GGA-PBE run on SnPdNiAu (No. 156) finished: conventional cell volume = 75.00 Å³, number of atoms in the cell = 4
EAM (force field) run on PtCu4 (Immm) (remark: doubtful: it relaxed to a cell whose proportions differ from the given one's by over 8%) finished: conventional cell volume (Z = 2) = 118.7 Å³
r²SCAN run on Ir₅Sc₂P₂ (No. 123) finished: unit cell volume (Z = 1) = 135.3 Å³
SevenNet-0 (machine-learned potential) run on In₂NiIr₂Ti₃Si (No. 40) finished: conventional cell volume = 575.0 Å³, number of atoms in the cell = 36, volume per atom = 15.97 Å³
r²SCAN run on Sn2Si5C6Ge (R3m) finished: unit cell volume (hexagonal axes) = 551.9 Å³, number of formula units Z = 3, volume per atom = 13.14 Å³
r²SCAN run on cubic Laves phase Ni₂Hf finished: conventional cell volume = 323.5 Å³, number of atoms in the cell = 24, volume per atom = 13.48 Å³
GGA-PBEsol run on RuSnSr₂O₆ (No. 12) finished: unit cell volume (Z = 2) = 253.2 Å³
GGA-PBE run on LaMgRh (P-62m) finished: unit cell volume = 206.0 Å³, number of formula units Z = 3
DFT-LDA run on InAuMg₂ (No. 123) finished: volume of the conventional unit cell (Z = 1) = 74.27 Å³
r²SCAN run on NiMoGe (No. 62) finished: volume of the conventional unit cell = 161.0 Å³, number of formula units Z = 4, volume per atom = 13.41 Å³
GGA-PBE run on rock salt scandium arsenide finished: cell volume V (Z = 4) = 165.4 Å³
HSE run on AuNi₄Sc (No. 216) finished: conventional cell volume (Z = 4) = 309.4 Å³
RPBE run on hcp iron finished: cell volume = 21.05 Å³, number of atoms in the cell = 2
r²SCAN run on Al₂Ga₄AuPt₂ (No. 164) finished: cell volume V (Z = 1) = 159.9 Å³
DFT-LDA run on Sn₃AlZn₄Ca₂ (No. 21) finished: unit cell volume (20 atoms) = 416.8 Å³
GGA-PBEsol run on Ta4TiC2N3 (P3m1) finished: volume of the conventional unit cell (10 atoms) = 107.1 Å³
GGA-PBEsol run on Co₃Ru (No. 187) finished: unit cell volume (Z = 1) = 44.77 Å³, volume per atom = 11.19 Å³
GGA-PBE run on Cd₂AsBr (No. 166) finished: volume of the conventional unit cell (hexagonal axes) = 311.6 Å³, number of formula units Z = 3
GGA-PBEsol run on Zr₆ZnMgO₂ (No. 225) finished: cell volume V (40 atoms) = 691.8 Å³
revTPSS run on AuPt (No. 194) finished: unit cell volume (4 atoms) = 63.88 Å³
HSE run on manganese(II) oxide (No. 189) finished: unit cell volume = 72.70 Å³, number of atoms in the cell = 6
EAM (force field) run on Au₈Ni (No. 139) finished: cell volume = 294.7 Å³, number of formula units Z = 2
r²SCAN run on ZnCdMg₂Se₄ (No. 121) finished: volume of the conventional unit cell = 415.0 Å³, number of formula units Z = 2
MACE-MPA-0 (machine-learned potential) run on Ta2Nb3C2N3 (P-6m2) finished: volume of the conventional unit cell = 111.9 Å³, number of atoms in the cell = 10
GGA-PBEsol run on AgZr₂ (No. 139) finished: volume of the unit cell (6 atoms) = 123.4 Å³
GGA-PBEsol run on ilmenite cadmium metastannate (No. 148) finished: volume of the conventional unit cell (hexagonal axes, Z = 6) = 387.7 Å³, volume per atom = 12.92 Å³
GGA-PBEsol run on NbTiHfN₃ (No. 44) finished: volume of the unit cell = 125.6 Å³, number of atoms in the cell = 12
r²SCAN run on Sr₆Te₂S₃Se (No. 5) finished: cell volume V (Z = 2) = 754.7 Å³
r2SCAN+rVV10 run on PdRbCsSe₂ (No. 44) finished: volume of the conventional unit cell (10 atoms) = 304.1 Å³
GGA-PBEsol run on AlIn₇P₈ (No. 216) finished: volume of the conventional unit cell = 1582 Å³, number of atoms in the cell = 64, volume per atom = 24.71 Å³
GGA-PBEsol run on RuCo3Ni3 (R3m) finished: unit cell volume (hexagonal axes, 21 atoms) = 229.6 Å³
HSE run on nordenskiöldine (CaB₂SnO₆) finished: unit cell volume (hexagonal axes, 30 atoms) = 332.6 Å³